Calculated properties

Formula; Symmetry; Method; Remark; Result
Sr2Rh4PdSb3; P-4m2; r²SCAN; -; "volume of the conventional unit cell 212.1 Å³; number of atoms in the cell 10"
TaNb2Mo9; Immm; PET-OMAD-S (machine-learned potential); -; volume of the conventional unit cell (24 atoms) 379.0 Å³
MgGa2SiAs4; P-42m; r²SCAN+rVV10; -; volume of the conventional unit cell (Z = 1) 183.0 Å³
Li4ZrTiN4; Pmm2; HSE06; -; "volume of the conventional unit cell 113.3 Å³; number of formula units Z 1; volume per atom 11.33 Å³"
B1 CaS; -; PET-OMAD-S (machine-learned potential); -; "volume of the conventional unit cell 178.8 Å³; number of atoms in the cell 8"
Mg2WSe5; P2; r²SCAN+rVV10; -; "volume of the conventional unit cell (Z = 4) 838.4 Å³; volume per atom 26.20 Å³"
Ga2S2Te; I41md; MACE-MPA-0+D3(BJ) (machine-learned potential); -; "volume of the conventional unit cell 513.6 Å³; number of atoms in the cell 20"
TaN; P63mc; PBEsol; -; "volume of the conventional unit cell 50.98 Å³; number of atoms in the cell 4"
Ba4Sn3SiGe4; P1; r²SCAN; -; "volume of the conventional unit cell (12 atoms) 368.7 Å³; volume per atom 30.72 Å³"
KAlSe2; I-42d; r²SCAN; -; "volume of the conventional unit cell 458.6 Å³; number of formula units Z 4"
Na5CuAs2; R-3m; PBEsol; -; "volume of the conventional unit cell (hexagonal axes, Z = 3) 536.6 Å³; volume per atom 22.36 Å³"
Cr5Ga; C2/m; HSE06+D3; -; volume of the conventional unit cell (12 atoms) 161.8 Å³
La4BiTe3; Cmmm; r²SCAN; -; "volume of the conventional unit cell (16 atoms) 558.7 Å³; volume per atom 34.92 Å³"
Ba2CN2I2; C2/m; vdW-DF-C09; -; volume of the conventional unit cell (14 atoms) 401.2 Å³
Au2AgSn; Amm2; r²SCAN+D3(BJ); -; volume of the conventional unit cell (Z = 4) 296.8 Å³
rock-salt LaP; Fm-3m; r²SCAN+rVV10; -; "volume of the conventional unit cell 221.5 Å³; number of atoms in the cell 8; volume per atom 27.69 Å³"
Al2AsSb; R3m; PET-OMat-S+D3(BJ) (machine-learned potential); -; "volume of the conventional unit cell (hexagonal axes, 12 atoms) 310.6 Å³; volume per atom 25.88 Å³"
ZrMo7; Im-3m; r²SCAN; -; volume of the conventional unit cell (16 atoms) 259.2 Å³
IrCo2NiAl4; Pmmm; r²SCAN; doubtful; "volume of the conventional unit cell 96.46 Å³; number of formula units Z 1; volume per atom 12.06 Å³"
La5Se4S; I4/mmm; PET-OMAD-S (machine-learned potential); -; "volume of the conventional unit cell 534.3 Å³; number of atoms in the cell 20"
LiAlS2; P41212; PBE; -; volume of the conventional unit cell (Z = 4) 334.7 Å³
VTaC2; P2/m; PBE; -; volume of the conventional unit cell (12 atoms) 122.4 Å³
BaAgBiSeS2; Pm; PBEsol; -; "volume of the conventional unit cell 316.2 Å³; number of atoms in the cell 12; volume per atom 26.35 Å³"
ScIn3O6; R3; PET-OMat-S (machine-learned potential); -; volume of the conventional unit cell (hexagonal axes, Z = 3) 388.6 Å³